DFT results

| Compound | Symmetry | Method | Unit cell volume (Z = 2) [Å³] |
|---|---|---|---|
| MgAgLuB₆ | Amm2 | PBEsol | 183.0 |